Calculated properties

compound; symmetry; case; functional; result
La2Ta2O7F2; C2/m, monoclinic; p-type transport; r2SCAN+SOC; "Seebeck coefficient (1e+18 cm⁻³ doping, 900 K) 773 μV/K; Seebeck coefficient (1e+19 cm⁻³ doping, 900 K) 575 μV/K; Seebeck coefficient (1e+20 cm⁻³ doping, 900 K) 376 μV/K; Seebeck coefficient (1e+21 cm⁻³ doping, 900 K) 180 μV/K"
KOsOF4; C2/m; -; r²SCAN; CBM effective mass 23.00 m₀